First-principles data

Q: What does r²SCAN give for Pt4SrZn8 (I4/mmm, no. 139)?
A: The volume-normalised absorption cross-section of a small spherical particle in water over 400–700 nm is 27 μm²/μm³ and the volume-normalised absorption cross-section of a small spherical particle in water over 700–1350 nm is 4.1 μm²/μm³.

Q: What does r²SCAN give for cristobalite-type NOP (I212121, no. 24)?
A: The net magnetization is 0.00 μB per atom.

Q: What does r²SCAN give for AgCoIrNi (Pmm2, no. 25) (remark: doubtful)?
A: The lowest Γ-point phonon frequency excluding acoustic modes (imaginary reported as negative) is 81.84 1/cm.

Task: estimate the HSE result for AsFNa2Sr (P4/mmm, no. 123).
Answer: calculated energy gap 1.24 eV

Q: What does r2SCAN+rVV10 give for Pnma NiSi(001) on I41/amd HfSiO4(110)?
A: The shortest interfacial contact distance is 1.71 Å and the interface dipole is 0.43 eV.

Q: What does r²SCAN give for Ca3Ir4Ga4 (I-43m)?
A: The interband imaginary permittivity ε″ at 0.5 eV is 78, the interband imaginary permittivity ε″ at 0.75 eV is 51, the interband imaginary permittivity ε″ at 1 eV is 37, the interband imaginary permittivity ε″ at 1.25 eV is 31, the interband imaginary permittivity ε″ at 1.5 eV is 18 and the interband imaginary permittivity ε″ at 2 eV is 8.2.

Task: estimate the r2SCAN+rVV10 result for C6H3Cl2OTl (P21/c, no. 14).
Answer: bulk modulus 14 GPa

Task: estimate the r2SCAN+rVV10 result for AsAuLa4Te2 (P2/m, no. 10).
Answer: calculated band-gap energy (incl. SOC) 0.00 eV

Task: estimate the the study of doping limits (r2SCAN+rVV10, against HSE06's band edges) result for BeHg3S4 (I-42m, no. 121).
Answer: n-type doping limit below the CBM -0.25 eV and p-type dopability limit above the valence band edge 0.15 eV

Q: What does r²SCAN give for O25W8 (P-4, no. 81)?
A: The volumetric mass density is 5.76 g/cm³, the decomposition energy (negative if stable) is 23 meV atom⁻¹ and the cohesive energy is 6.30 eV/atom.

Q: What does r²SCAN give for LaPd2ZnAl (P4/nmm) (remark: metallic, and in good metals electrons carry most of the heat)?
A: The Pugh's ratio B/G is 5.95, the P-wave velocity V_P is 4.02 km/s, the transverse elastic wave velocity v_t is 1.49 km/s, the average sound speed v_avg is 1.69 km/s, the Debye temperature is 187 K and the κ_min is 0.54 W/(m K).

Task: estimate the GGA-PBEsol result for KNbO6Sc2 (C2/m, no. 12).
Answer: calculated energy gap 3.27 eV